Simulation summary

AgIrBr6 (C2/m) was studied in r²SCAN+rVV10, where its Drude plasma frequency equals 1.31 eV, its rms Fermi velocity ⟨v_F²⟩^(1/2) equals 2.05 ×10⁵ m/s, its product of resistivity and mean free path equals 70.6 ×10⁻¹⁶ Ω m², its minimum plasma energy ħω_p equals 0.52 eV, its plasma frequency along the direction where it is highest equals 1.82 eV and its product of bulk resistivity and mean free path (ρ_0λ) along the optimal axis equals 41.9 ×10⁻¹⁶ Ω m².
Within r2SCAN, TiCoCuGa (F-43m) is found to have a Drude plasma frequency of 2.00 eV, an rms Fermi velocity ⟨v_F²⟩^(1/2) of 2.36 ×10⁵ m/s and a product of resistivity and mean free path of 31.7 ×10⁻¹⁶ Ω m².
Within r2SCAN, tetragonal MgRuGe (I4mm) is found to have a Drude plasma frequency of 1.53 eV, an rms Fermi velocity ⟨v_F²⟩^(1/2) of 3.53 ×10⁵ m/s, a product of resistivity and mean free path of 91.0 ×10⁻¹⁶ Ω m², a minimum plasma energy ħω_p of 1.39 eV, a plasma frequency along the direction where it is highest of 1.77 eV and a product of bulk resistivity and mean free path (ρ_0λ) along the optimal axis of 77.6 ×10⁻¹⁶ Ω m².
CaIn3Bi4 (C2/m) was studied in r²SCAN+rVV10, where its Drude plasma frequency equals 5.69 eV, its rms Fermi velocity ⟨v_F²⟩^(1/2) equals 8.94 ×10⁵ m/s, its product of resistivity and mean free path equals 14.6 ×10⁻¹⁶ Ω m², its minimum plasma energy ħω_p equals 4.16 eV, its plasma frequency along the direction where it is highest equals 6.69 eV and its product of bulk resistivity and mean free path (ρ_0λ) along the optimal axis equals 11.2 ×10⁻¹⁶ Ω m².
Within r2SCAN, tetragonal Y₂HfN₃ (I4/mmm) is found to have a Drude plasma frequency of 5.38 eV, an rms Fermi velocity ⟨v_F²⟩^(1/2) of 9.21 ×10⁵ m/s, a product of resistivity and mean free path of 15.8 ×10⁻¹⁶ Ω m², a minimum plasma energy ħω_p of 5.14 eV, a plasma frequency along the direction where it is highest of 5.51 eV and a product of bulk resistivity and mean free path (ρ_0λ) along the optimal axis of 15.0 ×10⁻¹⁶ Ω m².
La2Ge (Pnma) was studied in r2SCAN, where its Drude plasma frequency equals 1.82 eV, its rms Fermi velocity ⟨v_F²⟩^(1/2) equals 2.47 ×10⁵ m/s, its product of resistivity and mean free path equals 38.3 ×10⁻¹⁶ Ω m², its minimum plasma energy ħω_p equals 1.26 eV, its plasma frequency along the direction where it is highest equals 2.25 eV and its product of bulk resistivity and mean free path (ρ_0λ) along the optimal axis equals 25.3 ×10⁻¹⁶ Ω m².
Ba2Au7Sn (P-4m2) was studied in r2SCAN, where its Drude plasma frequency equals 3.92 eV, its rms Fermi velocity ⟨v_F²⟩^(1/2) equals 6.06 ×10⁵ m/s, its product of resistivity and mean free path equals 20.8 ×10⁻¹⁶ Ω m², its minimum plasma energy ħω_p equals 3.18 eV, its plasma frequency along the direction where it is highest equals 4.24 eV and its product of bulk resistivity and mean free path (ρ_0λ) along the optimal axis equals 18.2 ×10⁻¹⁶ Ω m².
trigonal SrCaMg₂Sn₂ (P-3m1) was studied in r2SCAN, where its Drude plasma frequency equals 2.07 eV, its rms Fermi velocity ⟨v_F²⟩^(1/2) equals 6.08 ×10⁵ m/s, its product of resistivity and mean free path equals 72.2 ×10⁻¹⁶ Ω m², its minimum plasma energy ħω_p equals 2.06 eV, its plasma frequency along the direction where it is highest equals 2.07 eV and its product of bulk resistivity and mean free path (ρ_0λ) along the optimal axis equals 71.1 ×10⁻¹⁶ Ω m².
Within r2SCAN, L12 Cu₃Au is found to have a Drude plasma frequency of 7.58 eV, an rms Fermi velocity ⟨v_F²⟩^(1/2) of 10.3 ×10⁵ m/s and a product of resistivity and mean free path of 9.39 ×10⁻¹⁶ Ω m².
Mn₆Ni₁₆Si₇ G-phase was studied in r2SCAN, where its Drude plasma frequency equals 1.87 eV, its rms Fermi velocity ⟨v_F²⟩^(1/2) equals 1.66 ×10⁵ m/s and its product of resistivity and mean free path equals 25.8 ×10⁻¹⁶ Ω m².
Within r2SCAN, tetragonal La₂ScGe₂ (P4/mbm) is found to have a Drude plasma frequency of 2.11 eV, an rms Fermi velocity ⟨v_F²⟩^(1/2) of 3.01 ×10⁵ m/s, a product of resistivity and mean free path of 35.3 ×10⁻¹⁶ Ω m², a minimum plasma energy ħω_p of 1.68 eV, a plasma frequency along the direction where it is highest of 2.30 eV and a product of bulk resistivity and mean free path (ρ_0λ) along the optimal axis of 30.4 ×10⁻¹⁶ Ω m².
Within r2SCAN, 312 MAX phase Zr₃SnC₂ is found to have a Drude plasma frequency of 4.27 eV, an rms Fermi velocity ⟨v_F²⟩^(1/2) of 6.27 ×10⁵ m/s, a product of resistivity and mean free path of 18.5 ×10⁻¹⁶ Ω m², a minimum plasma energy ħω_p of 3.57 eV, a plasma frequency along the direction where it is highest of 4.59 eV and a product of bulk resistivity and mean free path (ρ_0λ) along the optimal axis of 16.7 ×10⁻¹⁶ Ω m².
orthorhombic Ni₁₄CuZn (Amm2) was studied in r2SCAN, where its Drude plasma frequency equals 5.48 eV, its rms Fermi velocity ⟨v_F²⟩^(1/2) equals 3.49 ×10⁵ m/s, its product of resistivity and mean free path equals 7.79 ×10⁻¹⁶ Ω m², its minimum plasma energy ħω_p equals 5.09 eV, its plasma frequency along the direction where it is highest equals 5.80 eV and its product of bulk resistivity and mean free path (ρ_0λ) along the optimal axis equals 6.53 ×10⁻¹⁶ Ω m².
Within r2SCAN, HoMg2 (P63/mmc) is found to have a Drude plasma frequency of 3.32 eV, an rms Fermi velocity ⟨v_F²⟩^(1/2) of 3.52 ×10⁵ m/s, a product of resistivity and mean free path of 16.4 ×10⁻¹⁶ Ω m², a minimum plasma energy ħω_p of 3.12 eV, a plasma frequency along the direction where it is highest of 3.41 eV and a product of bulk resistivity and mean free path (ρ_0λ) along the optimal axis of 15.6 ×10⁻¹⁶ Ω m².
Within r2SCAN, TaNi5Zn4 (P4/mmm) is found to have a Drude plasma frequency of 5.04 eV, an rms Fermi velocity ⟨v_F²⟩^(1/2) of 5.34 ×10⁵ m/s, a product of resistivity and mean free path of 11.0 ×10⁻¹⁶ Ω m², a minimum plasma energy ħω_p of 4.88 eV, a plasma frequency along the direction where it is highest of 5.36 eV and a product of bulk resistivity and mean free path (ρ_0λ) along the optimal axis of 10.9 ×10⁻¹⁶ Ω m².
Within r2SCAN, Ca2Zn15In2 (R-3m) is found to have a Drude plasma frequency of 4.54 eV, an rms Fermi velocity ⟨v_F²⟩^(1/2) of 7.47 ×10⁵ m/s, a product of resistivity and mean free path of 19.1 ×10⁻¹⁶ Ω m², a minimum plasma energy ħω_p of 4.33 eV, a plasma frequency along the direction where it is highest of 4.64 eV and a product of bulk resistivity and mean free path (ρ_0λ) along the optimal axis of 18.2 ×10⁻¹⁶ Ω m².
Within r2SCAN, orthorhombic Ru₂Ir (Cmcm) is found to have a Drude plasma frequency of 7.86 eV, an rms Fermi velocity ⟨v_F²⟩^(1/2) of 6.45 ×10⁵ m/s, a product of resistivity and mean free path of 5.41 ×10⁻¹⁶ Ω m², a minimum plasma energy ħω_p of 6.80 eV, a plasma frequency along the direction where it is highest of 8.57 eV and a product of bulk resistivity and mean free path (ρ_0λ) along the optimal axis of 4.44 ×10⁻¹⁶ Ω m².
orthorhombic MnFeP was studied in r2SCAN, where its Drude plasma frequency equals 1.48 eV, its rms Fermi velocity ⟨v_F²⟩^(1/2) equals 2.41 ×10⁵ m/s, its product of resistivity and mean free path equals 62.9 ×10⁻¹⁶ Ω m², its minimum plasma energy ħω_p equals 1.31 eV, its plasma frequency along the direction where it is highest equals 1.75 eV and its product of bulk resistivity and mean free path (ρ_0λ) along the optimal axis equals 52.3 ×10⁻¹⁶ Ω m².
BaPd2InSb (P4/nmm) was studied in r²SCAN+rVV10, where its Drude plasma frequency equals 4.00 eV, its rms Fermi velocity ⟨v_F²⟩^(1/2) equals 6.65 ×10⁵ m/s, its product of resistivity and mean free path equals 21.4 ×10⁻¹⁶ Ω m², its minimum plasma energy ħω_p equals 1.72 eV, its plasma frequency along the direction where it is highest equals 4.75 eV and its product of bulk resistivity and mean free path (ρ_0λ) along the optimal axis equals 15.3 ×10⁻¹⁶ Ω m².
Within r2SCAN, monoclinic Ba₂In₃Ga (Cm) is found to have a Drude plasma frequency of 2.17 eV, an rms Fermi velocity ⟨v_F²⟩^(1/2) of 5.41 ×10⁵ m/s, a product of resistivity and mean free path of 59.6 ×10⁻¹⁶ Ω m², a minimum plasma energy ħω_p of 1.74 eV, a plasma frequency along the direction where it is highest of 2.64 eV and a product of bulk resistivity and mean free path (ρ_0λ) along the optimal axis of 42.1 ×10⁻¹⁶ Ω m².
Within r2SCAN, Nb3MnRu4 (Pmmm) is found to have a Drude plasma frequency of 3.43 eV, an rms Fermi velocity ⟨v_F²⟩^(1/2) of 3.93 ×10⁵ m/s, a product of resistivity and mean free path of 18.0 ×10⁻¹⁶ Ω m², a minimum plasma energy ħω_p of 1.76 eV, a plasma frequency along the direction where it is highest of 4.06 eV and a product of bulk resistivity and mean free path (ρ_0λ) along the optimal axis of 13.2 ×10⁻¹⁶ Ω m².
orthorhombic Y₆Ag₅Sn (Immm) was studied in r2SCAN, where its Drude plasma frequency equals 2.97 eV, its rms Fermi velocity ⟨v_F²⟩^(1/2) equals 3.70 ×10⁵ m/s, its product of resistivity and mean free path equals 22.0 ×10⁻¹⁶ Ω m², its minimum plasma energy ħω_p equals 2.49 eV, its plasma frequency along the direction where it is highest equals 3.29 eV and its product of bulk resistivity and mean free path (ρ_0λ) along the optimal axis equals 18.7 ×10⁻¹⁶ Ω m².
Y3Co2Ni (P4/mmm) was studied in r2SCAN, where its Drude plasma frequency equals 4.40 eV, its rms Fermi velocity ⟨v_F²⟩^(1/2) equals 5.83 ×10⁵ m/s, its product of resistivity and mean free path equals 15.8 ×10⁻¹⁶ Ω m², its minimum plasma energy ħω_p equals 4.23 eV, its plasma frequency along the direction where it is highest equals 4.49 eV and its product of bulk resistivity and mean free path (ρ_0λ) along the optimal axis equals 14.6 ×10⁻¹⁶ Ω m².
tetragonal CaY₂GeC (P4/mmm) was studied in r2SCAN, where its Drude plasma frequency equals 1.53 eV, its rms Fermi velocity ⟨v_F²⟩^(1/2) equals 5.32 ×10⁵ m/s, its product of resistivity and mean free path equals 113 ×10⁻¹⁶ Ω m², its minimum plasma energy ħω_p equals 1.48 eV, its plasma frequency along the direction where it is highest equals 1.65 eV and its product of bulk resistivity and mean free path (ρ_0λ) along the optimal axis equals 102 ×10⁻¹⁶ Ω m².